Simulation summary

formula & symmetry & method & distance to the convex hull [meV atom⁻¹] & energy of cohesion [eV per atom] & volumetric mass density [g cm⁻³] \\
\hline
Cd2LaCsCl8 & P-1, #2 & r2SCAN+rVV10 & 117 & 3.49 & 3.54 \\